PET-OMat-S (machine-learned potential) run on IrRuZrSc (space group F-43m) finished: unit cell volume (Z = 4) = 275.5 Å³, volume per atom = 17.22 Å³
PBEsol run on In4Ga2AsSb5 (space group Pmm2) finished: conventional cell volume (Z = 1) = 377.0 Å³
PET-OMAD-S (machine-learned potential) run on Hg3Zn3S4Se2 (space group P1) finished: conventional cell volume = 277.0 Å³, number of atoms in the cell = 12
r2SCAN+U run on RaCuFeCmO5 (space group P4mm) finished: volume of the unit cell (9 atoms) = 122.7 Å³
PBEsol run on PbCdSSe (space group P3m1) finished: cell volume V (Z = 3) = 366.3 Å³
PBEsol run on PdNi3Ba2P8 (space group P-4m2) finished: conventional cell volume (14 atoms) = 247.7 Å³
HSE06 run on PbB4O7 (space group Pmn2_1) finished: volume of the conventional unit cell = 205.2 Å³, number of formula units Z = 2
PET-OMat-S (machine-learned potential) run on WCoRu (space group Imm2) finished: volume of the conventional unit cell = 81.53 Å³, number of atoms in the cell = 6